Simulation summary

We ran r²SCAN on tetragonal AuCuSrGe₂ (I-4m2, no. 119) and found that its Poisson's ratio ν is 0.31, its crystal density is 8.20 g/cm^3 and its incompressibility K is 80.0 GPa.
We ran r²SCAN on hexagonal AuNb₄C₃ (P6₃/mmc, no. 194) and found that its Poisson's ratio ν is 0.33, its crystal density is 9.56 g/cm^3 and its incompressibility K is 243 GPa.